DFT results

Crystal, Space group, Case, Functional, Remark, Result
rhombohedral LaMo6S8 (lanthanum molybdenum sulfide), R-3, -, r²SCAN, -, average volume of lanthanum atoms by Bader partitioning 21.3 Å3; average volume of molybdenum atoms by Bader partitioning 13.3 Å3; average volume of sulfur atoms by Bader partitioning 22.6 Å3
Mn3Ta2O8, I41/a, -, revTPSS, -, heat of formation -2.16 eV/atom
Ga2Ge2TeS, P2/m, -, LDA, doubtful: the gap is so narrow that the bands may be inverted, harmonic average of the effective mass of holes over crystal directions 0.104 m₀
tetragonal CaRhPtGa2, P4/nmm, -, r²SCAN, -, N(EF) 0.37 per eV per atom
Th3B2N3, Cmmm, -, r²SCAN, -, N(EF) with SOC 0.31 per eV per atom
Sb2Se2Te, R3m, -3% uniaxial strain along [0001], PET-OMat-S+D3(BJ) (machine-learned potential), -, minimum optical phonon frequency ω_min at the Γ point (imaginary modes negative) 52.75 1/cm
orthorhombic GaAl2NP2, Imm2, at 4.5 GPa, r²SCAN, -, minimum optical phonon frequency ω_min at the Γ point (imaginary modes negative) 147.0 1/cm; average lattice thermal conductivity at room temperature 35.14 W/(m K); average κL at room temperature (isotopically pure) 35.96 W/(m K)
Ba2Al6O11, Pnnm, -, r²SCAN, -, valence-band separation Ev1 − Ev2 0.00 eV
orthorhombic HfTi3Zr4N2, Fmmm, -, HSE03, -, average volume per atom 16.8 Å³/atom
trigonal CoPdAu2In, P3m1, -, HSE06, -, mean density of states in a window of roughly ±0.4 eV centred on EF 0.372 states/eV per atom; largest local magnetic moment (spin contribution) 2.155 μ_B
monoclinic Na2MoF5, C2/c, -, r²SCAN+U, -, μ0M 0.31 T
trigonal CsKSnF6, P312, -, r²SCAN, -, E_hull 37 meV/atom; E_coh per atom 4.08 eV/atom; calculated density 3.27 g/cm^3; ΔEf with SOC -2.962 eV/atom
KBe2GaF8, C2/m, -, r²SCAN, -, valence-band separation Ev1 − Ev2 0.00 eV
tetragonal In2Ga2AlN5, I-4m2, -, PET-OMat-S (machine-learned potential), -, "elastic modulus C44 111.2 GPa; isotropic Poisson ratio (VRH) 0.267; theoretical Vickers hardness (Hv, empirical model) 12.40 GPa; longitudinal wave velocity of the polycrystalline aggregate 6.614 km s⁻¹; aggregate shear-wave velocity VS 3.729 km s⁻¹; ΘD (elastic) 523.8 K"
orthorhombic Ti3BeB5, Cmcm, -, r²SCAN, -, calculated density 4.30 g/cm^3; formation energy with respect to competing phases 23 meV/atom; E_coh per atom 6.37 eV/atom; N(EF) 0.22 per eV per atom
monoclinic CaAl2O4 (monocalcium aluminate), P21/c, -, r²SCAN, -, phonon frequency ω of the mode with the highest Raman intensity 520 1/cm; % of total integrated Raman intensity in the dominant peak 38; Raman efficiency dS/dΩ of the most intense line 29 ×10⁻⁹ per cm per sr; Raman scattering efficiency dS/dΩ summed over all modes 77 ×10⁻⁹ per cm per sr; mean optical dielectric constant 2.81
Ag12Te6Se, R-3, -, r²SCAN, -, calculated band gap with SOC 0.00 eV
orthorhombic CsTbZnSe3, Cmcm, "Tb-on-Cs antisite (Tb_Cs), optimal growth conditions for forming the defect", r²SCAN+rVV10 with HSE06 band edges, further charges may be stable, defect formation energy E^f for a mid-gap Fermi level 2.28 eV
CoIr6B3, P21/m, -, r²SCAN, -, heat of formation -0.16 eV/atom
LaH2 contact to Si (001), -, -, r²SCAN with HSE06 band edges, this method failed its lab check, electron injection barrier 0.14 eV; hole injection barrier 0.97 eV
monoclinic Li4Ca2MgSi2N6, C2/m, -, r²SCAN, -, "rms displacement u_rms of N along [100] at T = 298 K 0.074 angstrom; b-axis RMS displacement of N at 298 K 0.068 angstrom; root mean square atomic displacement (N, ∥ c, 298 K) 0.071 angstrom"
Mg4La2PtLi, Amm2, -, GGA-PBEsol, -, ΘD (elastic) 242.0 K
monoclinic Be3Fe4Si3O12Se, P2, -, r²SCAN+U, -, T_MFA 38 K; ΘCW -61 K; spin-wave bandwidth 2.6 meV; fastest spin-wave speed 0.49 km s⁻¹
hexagonal Na6MgS4, P63mc, Li on the Mg site (Li_Mg), HSE06, -, (+1/−1) transition level above the valence band 0.93 eV; (+1/−1) transition level below the conduction band 2.63 eV